1. Mg2Pd6H in Fm-3m: r2SCAN meta-GGA nearest neighbours (Pd–H) 1.99 Å, nearest neighbours (Mg–Pd) 2.80 Å
2. Ti6ON in P-31c: r2SCAN meta-GGA nearest neighbours (Ti–N) 2.06 Å, nearest neighbours (Ti–O) 2.08 Å
3. LiVP2Se6 in C2: r²SCAN+rVV10 nearest neighbours (P–P) 2.19 Å, nearest neighbours (P–Se) 2.20 Å, nearest neighbours (V–Se) 2.58 Å, nearest neighbours (Li–Se) 2.72 Å
4. Fe5Pt3 in Cmmm: r2SCAN meta-GGA nearest neighbours (Fe–Pt) 2.60 Å, nearest neighbours (Fe–Fe) 2.66 Å
5. KNa2DyCl6 in R3: r²SCAN+rVV10 nearest neighbours (Dy–Cl) 2.64 Å, nearest neighbours (Na–Cl) 2.71 Å, nearest neighbours (K–Cl) 3.00 Å
6. Rb3La3HfS8 in R-3m: r²SCAN+rVV10 nearest neighbours (Hf–S) 2.59 Å, nearest neighbours (La–S) 2.86 Å, nearest neighbours (Rb–S) 3.32 Å
7. La3AuZn in Cmcm: r2SCAN meta-GGA nearest neighbours (La–Zn) 3.18 Å, nearest neighbours (La–Au) 3.21 Å
8. Rb2NdBiS4 in P2/m: r²SCAN+rVV10 nearest neighbours (Bi–S) 2.85 Å, nearest neighbours (Nd–S) 2.86 Å, nearest neighbours (Rb–S) 3.31 Å
9. Mg2In9Bi in P4/mmm: r2SCAN meta-GGA nearest neighbours (In–Bi) 3.21 Å, nearest neighbours (In–In) 3.21 Å, nearest neighbours (Mg–In) 3.21 Å
10. NaZnAs in P4/nmm: r2SCAN meta-GGA nearest neighbours (Zn–As) 2.58 Å, nearest neighbours (Na–As) 3.04 Å
11. Ag2Zn in I4/mmm: r2SCAN meta-GGA nearest neighbours (Ag–Zn) 2.70 Å
12. RbNi(SO3)2 in R-3: r²SCAN+U nearest neighbours (S–O) 1.50 Å, nearest neighbours (Ni–O) 2.04 Å, nearest neighbours (Rb–O) 2.99 Å
13. Ca2Zn3Al5 in Ibam: r2SCAN meta-GGA nearest neighbours (Zn–Al) 2.50 Å, nearest neighbours (Ca–Al) 3.17 Å
14. SrCaSiS4 in P21/m: r2SCAN meta-GGA nearest neighbours (Si–S) 2.10 Å, nearest neighbours (Ca–S) 2.84 Å, nearest neighbours (Sr–S) 3.00 Å
15. Sr2Ca2As2O in I4/mmm: r²SCAN+rVV10 nearest neighbours (Ca–O) 2.30 Å, nearest neighbours (Sr–O) 2.73 Å, nearest neighbours (Ca–As) 3.13 Å
16. MnAlPaO5 in C2/c: r²SCAN+U nearest neighbours (Al–O) 1.87 Å, nearest neighbours (Mn–O) 2.00 Å, nearest neighbours (Pa–O) 2.09 Å
17. SrLaMg4 in F-43m: r2SCAN meta-GGA nearest neighbours (Mg–Mg) 3.12 Å, nearest neighbours (La–Mg) 3.70 Å, nearest neighbours (Sr–Mg) 3.71 Å
18. Y5Ir3 in P4/ncc: r2SCAN meta-GGA nearest neighbours (Y–Ir) 2.85 Å
19. C22H32S4 in P-1: r²SCAN+rVV10 nearest neighbours (C–H) 1.09 Å, nearest neighbours (C–C) 1.34 Å, nearest neighbours (C–S) 1.74 Å
20. LaGdZr2O7 in Imma: r2SCAN meta-GGA nearest neighbours (Zr–O) 2.09 Å, nearest neighbours (Gd–O) 2.26 Å, nearest neighbours (La–O) 2.37 Å
21. Cs2U2O5F2 in C2/m: r²SCAN+U nearest neighbours (U–O) 1.90 Å, nearest neighbours (U–F) 2.18 Å, nearest neighbours (Cs–O) 2.91 Å
22. ZnVSi2O6 in C2/c: r²SCAN+U nearest neighbours (Si–O) 1.61 Å, nearest neighbours (Zn–O) 1.92 Å, nearest neighbours (V–O) 2.12 Å
23. La5CoAg2 in Pbam: r2SCAN meta-GGA nearest neighbours (La–Co) 2.65 Å, nearest neighbours (La–Ag) 3.11 Å
24. Ag2GeS3 in P21/c: r2SCAN meta-GGA nearest neighbours (Ge–S) 2.18 Å, nearest neighbours (Ag–S) 2.51 Å